Computed values

1. Fe3Al [I4/mmm, No. 139], -3% biaxial strain in the (001) plane: PBEsol lattice strain perpendicular to the (001) planes 6.554 %
2. Sc2ZrPd [P4/mmm], -1% biaxial strain in the (001) plane: r2SCAN lattice strain perpendicular to the (001) planes 1.253 %